{"formula": "YRh5SnP2", "sg": "P4/mmm, #123", "xc": "r2SCAN", "computed band gap [eV]": 0.0}
{"formula": "Re3S4Se2", "sg": "P3m1, #156", "xc": "vdW-DF2", "remark": "doubtful: it includes the strain energy of another functional's geometry", "formation energy [eV/atom]": -0.2}
{"formula": "Mg2ZnN2", "sg": "I4/mmm, #139", "case": "under uniaxial strain of -2% in the [100] direction", "xc": "PBEsol", "remark": "doubtful: the gap is so narrow that the bands may be crossed or inverted", "computed smallest direct gap [eV]": 0.233}
{"formula": "Ti2Mn2RuIrSi2", "sg": "P-4m2, #115", "xc": "r2SCAN", "resistivity times mean free path along worst axis [×10⁻¹⁶ Ω m²]": 23.3, "spin polarisation of current [%]": -71}
{"formula": "Nb2V3Al", "sg": "R-3m, #166", "case": "+1.2% (11-20) biaxial strain", "xc": "HSE06", "computed band gap [eV]": 0.0}
{"formula": "Sc3Au2Zn", "sg": "P-3m1, #164", "xc": "r2SCAN", "states at Fermi level with spin-orbit coupling [per eV per atom]": 0.60}
{"formula": "Na2InCrS4", "sg": "P2/m, #10", "xc": "r2SCAN", "mean electron effective mass [m_e]": 1.10}
{"formula": "KCrSnTe3", "sg": "P2_1/m, #11", "xc": "r2SCAN+rVV10", "mean Bader charge (K) [e]": 0.78, "mean Bader charge (Cr) [e]": 1.05, "mean Bader charge (Sn) [e]": 0.57, "mean Bader charge (Te) [e]": -0.80}
{"formula": "MoFe3", "sg": "Pmmn, #59", "xc": "PBEsol", "volume [Å³/atom]": 11}
{"formula": "Mg3Zr2Ti2", "sg": "Cmmm, #65", "xc": "r2SCAN", "interband ε2 (3 eV)": 12, "interband ε2 (5 eV)": 3.7}
{"formula": "Cu2CoSiO5", "sg": "C2/m", "xc": "r2SCAN+U", "vibrational free energy (50 K) [meV/atom]": 74, "vibrational free energy (100 K) [meV/atom]": 72, "vibrational free energy (200 K) [meV/atom]": 64, "vibrational free energy (298 K) [meV/atom]": 48, "vibrational free energy (600 K) [meV/atom]": -35, "vibrational free energy (1000 K) [meV/atom]": -199}
{"formula": "CaScPuO6", "sg": "P-31c, #163", "xc": "r2SCAN shifted to the HSE06 gap", "refractive index at 589 nm (across c)": 2.34, "refractive index at 589 nm (along c)": 2.10}
{"formula": "MnSnS2", "sg": "R-3m, #166", "xc": "r2SCAN", "states at the Fermi level per eV per atom of its element (Mn 3d)": 0.48, "states at the Fermi level per eV per atom of its element (Sn 5s)": 0.092, "states at the Fermi level per eV per atom of its element (Sn 5p)": 0.36, "states at the Fermi level per eV per atom of its element (S 3p)": 0.39}
{"formula": "Th2Au", "sg": "I4/mcm", "xc": "r2SCAN", "unscreened plasma energy of free electrons [eV]": 3.93, "least unscreened plasma energy over polarisations [eV]": 3.67, "lowest plasmon [eV]": 13.02, "plasmonic quality −ε1/ε2 at 633 nm": 0.77, "sunlight absorbed by an opaque piece [%]": 25, "daylight through a 10 nm film [%]": 18}
{"formula": "ScPdSn", "sg": "P-62m", "xc": "r2SCAN", "density [g/cm³]": 7.69, "energy above competing phases [meV/atom]": -33, "cohesive energy [eV/atom]": 4.67, "states at Fermi level [per eV per atom]": 0.28}
{"formula": "HfSeS", "sg": "P3m1, #156", "case": "at 300 kelvin", "xc": "r2SCAN+rVV10", "median free path (heat carriers) [nm]": 72, "median speed (heat carriers) [km/s]": 2.8, "median lifetime (heat carriers) [ps]": 24}
{"formula": "UAu2", "sg": "P6/mmm", "case": "(10-10) surface, 12.4 Å film", "xc": "PBEsol", "remark": "not the ground state", "work function [eV]": 4.8}
{"formula": "C10H16I2N4S2Zn", "sg": "P-1", "xc": "r2SCAN+rVV10", "mean Bader basin volume (N) [Å³]": 11.8, "mean Bader basin volume (H) [Å³]": 6.7, "mean Bader basin volume (Zn) [Å³]": 12.7, "mean Bader basin volume (C) [Å³]": 9.8, "mean Bader basin volume (S) [Å³]": 26.8, "mean Bader basin volume (I) [Å³]": 52.5}
{"formula": "KAlAs2O7", "sg": "P-1, #2", "case": "at 300 kelvin", "xc": "r2SCAN", "lattice thermal conductivity within one 100 nm grain (a) [W/(m K)]": 1.9, "lattice thermal conductivity within one 100 nm grain (b) [W/(m K)]": 2.1, "lattice thermal conductivity within one 100 nm grain (c) [W/(m K)]": 1.8}
{"formula": "BiGaO3", "sg": "R3c, #161", "xc": "r2SCAN", "volume [Å³/atom]": 12}
{"formula": "MgZn2-type BaMg2", "xc": "r2SCAN", "root mean square Fermi speed [×10⁶ m/s]": 0.41, "coupling weighted logarithmic mean phonon energy [meV]": 9.9, "coupling weighted root mean square phonon energy [meV]": 13, "lambda times mean square phonon energy [meV²]": 73, "phonon energy below which half of lambda lies [meV]": 8.1, "highest phonon energy [meV]": 27}
{"formula": "SrLa11", "sg": "P6/mmm, #191", "xc": "r2SCAN", "shear modulus [GPa]": 14.0, "Young's modulus [GPa]": 34.8, "Poisson ratio": 0.24, "density [g/cm³]": 5.75, "hydrostatic bulk modulus [GPa]": 22.5, "universal anisotropy index": 0.16}
{"formula": "Ti2Al7", "sg": "Fmmm, #69", "xc": "EAM (force field)", "volume [Å³/atom]": 18}
{"formula": "Sc7Al3", "sg": "Immm, #71", "xc": "r2SCAN", "states at the Fermi level per eV per atom of its element (Sc 3d)": 1.00, "states at the Fermi level per eV per atom of its element (Al 3p)": 0.20}
{"formula": "rhombohedral Fe2O3(0001) grown on orthorhombic AlTaO4(010)", "xc": "r2SCAN+rVV10 with HSE06 band edges", "valence offset (film less substrate) [eV]": 0.891, "conduction offset (film less substrate) [eV]": -0.649}
{"formula": "Hf2Mo3Pt", "sg": "R-3m", "case": "on the lattice of Hf2Ta3Pt", "xc": "r2SCAN", "density of states within about 0.2 eV of the Fermi level [states/eV per atom]": 1.028}
{"formula": "Mg2In3Bi2", "sg": "C2/m, #12", "xc": "r2SCAN+rVV10", "volume [Å³/atom]": 27}
{"formula": "Sr2AlO3H", "sg": "I4mm, #107", "xc": "PBEsol", "lowest optical phonon at the zone centre (negative if imaginary) [cm⁻¹]": 129.3, "mean electronic relative permittivity": 3.891, "long-wavelength refractive index (mean over directions)": 1.973, "birefringence (extraordinary less ordinary index)": 0.028}
{"formula": "InAlSb2", "sg": "P-4m2", "xc": "r2SCAN+rVV10", "hole mass (in the ab plane) [m_e]": 0.28, "hole mass (along c) [m_e]": 0.37}
{"formula": "Sr2Pt6SiP", "sg": "R-3m, #166", "xc": "r2SCAN", "field gradient Vzz (P) [×10²¹ V/m²]": 0.86, "field gradient's asymmetry (P)": 0.00}
{"formula": "Mg4Ir", "sg": "I4/m", "xc": "r2SCAN", "states at Fermi level with spin-orbit coupling [per eV per atom]": 0.35, "cohesive energy with spin-orbit coupling [eV/atom]": 2.85}
{"formula": "MgGeP2", "sg": "P-4m2", "case": "at 600 K", "xc": "r2SCAN", "cubic forces at classical thermal displacements percent of harmonic": 24, "four phonon percent of heat carrying phonons scattering": 15, "tunnelling percent of conductivity": 1}